Computed values

PBEsol predicts that Cd1 Mg4 O5 (I4/mmm) has a volume of the conventional unit cell of 206.4 Å³, a number of atoms in the cell of 20 and a volume per atom of 10.32 Å³.